r2SCAN predicts that SrAlGeH in No. 156 has a Vzz at the Sr nucleus of 2.38 ×10²¹ V/m², an asymmetry parameter η of the Sr EFG tensor of 0.00, an unsigned quadrupole coupling constant (QCC) of Sr of 17.6 MHz, a highest NQR transition frequency for Sr of 2.93 MHz, a Vzz at the Al nucleus of 1.38 ×10²¹ V/m² and an asymmetry parameter η of the Al EFG tensor of 0.00.